With r²SCAN+U, we obtain for Sr2Ni3F12 (R-3) a unit cell volume (hexagonal axes) of 666.6 Å³, a number of atoms in the cell of 51 and a volume per atom of 13.07 Å³.

Calculations on wakefieldite (YVO4) with MS2 yield a unit cell volume of 321.4 Å³ and a number of formula units Z of 4.

Calculations on As2 Bi1 La4 Te1 (P2/m) with HSE12s yield a cell volume (8 atoms) of 257.7 Å³.

Calculations on HgSO4 (I-4) with r²SCANh yield a unit-cell volume of 174.8 Å³ and a number of formula units Z of 2.

Calculations on ordered Mg0.75Hg0.25Te (P-43m) with DFT-PBEsol yield a unit cell volume (8 atoms) of 268.7 Å³.

With DFT-PBEsol, we obtain for SrScIr2Ga2 (P-3m1) a unit-cell volume of 119.0 Å³, a number of formula units Z of 1 and a volume per atom of 19.83 Å³.

Calculations on Pd3 Ru2 Sb5 (I4/mmm) with r²SCAN+rVV10 yield a volume of the unit cell (20 atoms) of 385.8 Å³.

Calculations on Tl3CuNb2Se12 (P21/c) with optB88-vdW yield a unit cell volume (72 atoms) of 1955 Å³.

Calculations on Br1 Cu1 (Pa-3) with DFT-PBEsol yield a unit cell volume (16 atoms) of 311.0 Å³.

Calculations on Cd6 Pb2 S7 Se1 (P3m1) with DFT-r2SCAN yield a volume of the unit cell of 449.6 Å³ and a number of formula units Z of 1.

Calculations on Au3 Ta1 Te4 (P-42m) with DFT-PBEsol yield a unit cell volume (Z = 1) of 216.8 Å³.

With DFT-r2SCAN, we obtain for B2 Be3 W1 (P6/mmm) a conventional cell volume of 48.42 Å³, a number of atoms in the cell of 6 and a volume per atom of 8.070 Å³.

Calculations on TiMnCoPd (F-43m) with DFT-r2SCAN yield a conventional cell volume of 226.2 Å³, a number of formula units Z of 4 and a volume per atom of 14.14 Å³.

With RPBE, we obtain for C15 HfV2 (Fd-3m) a conventional cell volume (Z = 8) of 402.5 Å³.

With DFT-HSE06, we obtain for Ni2PtAl3 (P3m1) a volume of the conventional unit cell (6 atoms) of 80.77 Å³ and a volume per atom of 13.46 Å³.

Calculations on Ge2 Na4 S6 Sn1 (C2) with DFT-HSE06 yield a volume of the conventional unit cell of 614.6 Å³ and a number of formula units Z of 2.

Calculations on Ag2 Al3 Y1 (P6/mmm) with BLYP yield a cell volume of 119.8 Å³ and a number of atoms in the cell of 6.

With r²SCAN+rVV10, we obtain for KIr3B2 (P-3c1) a unit cell volume (24 atoms) of 524.6 Å³.

Calculations on Fe1 In2 Se3 Te1 (P1) with r²SCAN+rVV10 yield a unit cell volume (Z = 1) of 200.3 Å³.

With DFT-r2SCAN, we obtain for Al2 Eu1 O8 Si2 (P-3) a unit-cell volume of 177.8 Å³ and a number of atoms in the cell of 13.

With r²SCAN+D3(BJ), we obtain for S1 Sb2 Te2 (P2/m) a volume of the conventional unit cell (10 atoms) of 299.9 Å³.

Calculations on ordered ZnSe0.75Te0.25 (I-42m) with Stillinger-Weber (force field) yield a unit cell volume (16 atoms) of 388.7 Å³.

Calculations on Mn3P4O6F6 (I-43m) with PBE+U yield a unit cell volume (Z = 2) of 578.7 Å³ and a volume per atom of 15.23 Å³.

Calculations on YbRu2P2 (I4/mmm) with PET-OMat-S (machine-learned potential) yield a volume of the unit cell of 153.7 Å³ and a number of formula units Z of 2.